## hexagonal NbAl (P63/mmc, no. 194)
r²SCAN results
lowest q = 0 optical phonon frequency ν_opt (minus sign if imaginary): 101.4 cm^-1
coefficient of linear expansion at room temperature averaged over the three principal axes: 6.727 ×10⁻⁶ K⁻¹
basal-plane linear expansion coefficient α_⊥ at room temperature: 7.197 ×10⁻⁶ K⁻¹
linear thermal expansion coefficient parallel to the c axis at room temperature: 5.788 ×10⁻⁶ K⁻¹
average Grüneisen parameter at room temperature: 1.345
C_P(T = 300 K): 46.60 J/(mol K)

## monoclinic Sc6Ge2SbSe3 (C2/m, no. 12)
r²SCAN results
formation energy relative to the convex hull: 18 meV/atom
atomisation energy per atom: 4.95 eV per atom
density of states at the Fermi energy: 0.21 per eV per atom
Sommerfeld parameter γ from the bare DOS at E_F: 6.0 mJ/(mol K²)
mass density: 4.95 g/cc
DFT+SOC formation energy: -1.445 eV per atom

## tetragonal W5Mn3 (I4/mmm, no. 139), lattice parameters set to Fe5Mn3 values
PBEsol+DMFT results
coefficient of the T-linear term in the electronic heat capacity: 16.248 mJ/(mol K²)

## tetragonal Mg2HfPt9 (P4/mmm, no. 123)
r²SCAN results
formation energy relative to the convex hull: 6 meV/atom
atomisation energy per atom: 5.89 eV per atom
density of states at the Fermi energy: 0.73 per eV per atom
Sommerfeld parameter γ from the bare DOS at E_F: 20.6 mJ/(mol K²)
mass density: 17.76 g/cc
DFT+SOC formation energy: -0.788 eV per atom

## tetragonal Ta2Cr (P4/nmm, no. 129)
PBEsol+DMFT results
coefficient of the T-linear term in the electronic heat capacity: 7.986 mJ/(mol K²)

## hexagonal La5Bi3Br (P63/mcm, no. 193)
r²SCAN+rVV10 results
formation energy relative to the convex hull: 0.0 meV/atom
atomisation energy per atom: 4.67 eV per atom
density of states at the Fermi energy: 0.54 per eV per atom
Sommerfeld parameter γ from the bare DOS at E_F: 11.34 mJ/(mol K²)
mass density: 8.25 g/cc
DFT+SOC formation energy: -1.286 eV per atom

## cubic Ga3Sn (Fm-3m, no. 225)
r²SCAN results
formation energy relative to the convex hull: 220 meV/atom
atomisation energy per atom: 2.72 eV per atom
density of states at the Fermi energy: 0.45 per eV per atom
Sommerfeld parameter γ from the bare DOS at E_F: 4.28 mJ/(mol K²)
mass density: 6.57 g/cc
DFT+SOC formation energy: 0.223 eV per atom

## cubic TaNi5 (F-43m, no. 216)
PBEsol+DMFT results
coefficient of the T-linear term in the electronic heat capacity: 15.240 mJ/(mol K²)

## monoclinic GaAl3N4 (Cm, no. 8)
GGA-PBEsol results
lowest q = 0 optical phonon frequency ν_opt (minus sign if imaginary): 182.4 cm^-1
coefficient of linear expansion at room temperature averaged over the three principal axes: 3.091 ×10⁻⁶ K⁻¹
average Grüneisen parameter at room temperature: 0.747
C_P(T = 300 K): 127.68 J/(mol K)
entropy at 298.15 K: 95.68 J/(mol K)

## hexagonal CeNiAl (P-62m, no. 189)
r²SCAN, harmonic results
vib. entropy (298 K, r2SCAN): 102.6 J/(mol K)
highest q = 0 phonon frequency from the analytic part of the r2SCAN dynamical matrix: 343 cm^-1
frequency of the most unstable phonon mode from r2SCAN (negative, or 0 if all modes are stable): 0 cm^-1
minimum optical phonon frequency at q = 0 (r2SCAN, imaginary given as negative): 93 cm^-1
average phonon frequency ⟨ω⟩ calculated with r2SCAN: 167 cm^-1
r2SCAN zero-point vibrational energy: 31.0 meV/atom

## rhombohedral Ni2Fe3Sn(PO4)6 (R3, no. 146)
r²SCAN results
formation energy relative to the convex hull: 44 meV/atom
atomisation energy per atom: 5.21 eV per atom
density of states at the Fermi energy: 0.16 per eV per atom
Sommerfeld parameter γ from the bare DOS at E_F: 14.0 mJ/(mol K²)
mass density: 3.74 g/cc
DFT+SOC formation energy: -2.013 eV per atom

## V2Ru (I4/mmm)
r²SCAN results
entropy at 298.15 K: 75.24 J/(mol K)

## triclinic Ta4Rh5Ir (P-1, no. 2)
r²SCAN results
formation energy relative to the convex hull: 46 meV/atom
atomisation energy per atom: 7.20 eV per atom
density of states at the Fermi energy: 0.70 per eV per atom
Sommerfeld parameter γ from the bare DOS at E_F: 16.5 mJ/(mol K²)
mass density: 15.51 g/cc
DFT+SOC formation energy: -0.585 eV per atom

## orthorhombic CoNi2Te2 (Ibam, no. 72), (010) slab, d_slab = 5.2 Å
PBEsol+DMFT results
coefficient of the T-linear term in the electronic heat capacity: 28.125 mJ/(mol K²)

## orthorhombic La2W2N5H (Amm2, no. 38)
r²SCAN results
formation energy relative to the convex hull: 0.0 meV/atom
atomisation energy per atom: 6.13 eV per atom
density of states at the Fermi energy: 0.25 per eV per atom
Sommerfeld parameter γ from the bare DOS at E_F: 5.8 mJ/(mol K²)
mass density: 9.53 g/cc
DFT+SOC formation energy: -1.114 eV per atom

## tetragonal SrIn3Ga (I4mm, no. 107)
r²SCAN results
formation energy relative to the convex hull: 8 meV/atom
atomisation energy per atom: 2.78 eV per atom
density of states at the Fermi energy: 0.19 per eV per atom
Sommerfeld parameter γ from the bare DOS at E_F: 2.25 mJ/(mol K²)
mass density: 6.19 g/cc

## rhombohedral Pd3Ag (R-3m, no. 166)
PBEsol+DMFT results
coefficient of the T-linear term in the electronic heat capacity: 12.248 mJ/(mol K²)

## monoclinic Sc2O2(SeO3) (P21/c, no. 14)
r²SCAN results
C_v(50 K): 20.0 J/(mol K)
C_v(100 K): 58.4 J/(mol K)
C_v(200 K): 117.6 J/(mol K)
C_v(298 K): 149.6 J/(mol K)
C_v(600 K): 184.0 J/(mol K)
C_v(1000 K): 193.6 J/(mol K)

## Fe3CoSn8 (P422)
PBEsol+DMFT results
coefficient of the T-linear term in the electronic heat capacity: 158.6 mJ/(mol K²)

## monoclinic BeTaBO5 (P21/c, no. 14)
harmonic phonons in HSE06 (as a correction to r²SCAN's) results
upper-to-lower edge frequency ratio of the lowest phonon band gap (HSE06, 1 if no gap): 1.03
E_ZPE from HSE06 phonons: 106.8 meV/atom
vibrational entropy at 298 K (HSE06): 90.4 J/(mol K)
lattice heat capacity at 298 K from HSE06 harmonic phonons: 112.8 J/(mol K)

## orthorhombic La2Y3Mg2 (Cmmm, no. 65)
r²SCAN results
formation energy relative to the convex hull: 64 meV/atom
atomisation energy per atom: 3.39 eV per atom
density of states at the Fermi energy: 0.95 per eV per atom
Sommerfeld parameter γ from the bare DOS at E_F: 15.68 mJ/(mol K²)
mass density: 4.45 g/cc

## Sr2MgIr3As4 (P-4m2)
r²SCAN results
formation energy relative to the convex hull: 125 meV/atom
atomisation energy per atom: 4.52 eV per atom
density of states at the Fermi energy: 0.48 per eV per atom
Sommerfeld parameter γ from the bare DOS at E_F: 11.4 mJ/(mol K²)
mass density: 9.09 g/cc
DFT+SOC formation energy: -0.701 eV per atom

## ThNiIn (P-62m)
r²SCAN results
formation energy relative to the convex hull: 0.0 meV/atom
atomisation energy per atom: 4.85 eV per atom
density of states at the Fermi energy: 0.51 per eV per atom
Sommerfeld parameter γ from the bare DOS at E_F: 3.57 mJ/(mol K²)
mass density: 10.47 g/cc
DFT+SOC formation energy: -0.535 eV per atom

## hexagonal LaNi3Ir2 (P6/mmm, no. 191)
r²SCAN results
formation energy relative to the convex hull: 0.0 meV/atom
atomisation energy per atom: 5.76 eV per atom
density of states at the Fermi energy: 0.72 per eV per atom
Sommerfeld parameter γ from the bare DOS at E_F: 10.20 mJ/(mol K²)
mass density: 12.54 g/cc
DFT+SOC formation energy: -0.410 eV per atom

## amorphous Si95Al5 oxynitride with 85% N
r²SCAN+rVV10 results
remark: a learned potential made the glass
vibrational entropy S_vib at room temperature: 1.24 k_B per atom
energy of zero-point motion: 110 meV/atom

## rhombohedral BaSr3Pt8 (R3m, no. 160)
r²SCAN results
formation energy relative to the convex hull: 6 meV/atom
atomisation energy per atom: 5.33 eV per atom
density of states at the Fermi energy: 0.58 per eV per atom
Sommerfeld parameter γ from the bare DOS at E_F: 16.3 mJ/(mol K²)
mass density: 13.39 g/cc
DFT+SOC formation energy: -0.881 eV per atom

## orthorhombic Ba4B2ON4 (Cmce, no. 64)
r²SCAN, harmonic results
r2SCAN ratio of the top to the bottom of the first phonon gap (1 if gapless): 1.56
r2SCAN zero-point vibrational energy: 66.8 meV/atom
vib. entropy (298 K, r2SCAN): 316 J/(mol K)

## AgTeSe2 (Pmn21)
r²SCAN+rVV10 results
formation energy relative to the convex hull: 60 meV/atom
atomisation energy per atom: 2.78 eV per atom
density of states at the Fermi energy: 0.26 per eV per atom
Sommerfeld parameter γ from the bare DOS at E_F: 2.44 mJ/(mol K²)
mass density: 6.12 g/cc
DFT+SOC formation energy: -0.005 eV per atom

## orthorhombic CuAlZrS4 (Imma, no. 74)
r²SCAN results
C_v(50 K): 35.0 J/(mol K)
C_v(100 K): 86.1 J/(mol K)
C_v(200 K): 138.6 J/(mol K)
C_v(298 K): 156.8 J/(mol K)
C_v(600 K): 170.1 J/(mol K)
C_v(1000 K): 172.9 J/(mol K)

## rhombohedral Pd3NiSn2Sb6 (R-3, no. 148)
PBEsol+DMFT results
coefficient of the T-linear term in the electronic heat capacity: 8.54 mJ/(mol K²)

## tetragonal CaYRh2 (P4/mmm, no. 123)
r²SCAN results
formation energy relative to the convex hull: 18 meV/atom
atomisation energy per atom: 4.90 eV per atom
density of states at the Fermi energy: 0.35 per eV per atom
Sommerfeld parameter γ from the bare DOS at E_F: 3.32 mJ/(mol K²)
mass density: 7.00 g/cc

## monoclinic In4CuO7 (C2/m, no. 12), under an applied pressure of 4 GPa
PBEsol+DMFT results
coefficient of the T-linear term in the electronic heat capacity: 4.20 mJ/(mol K²)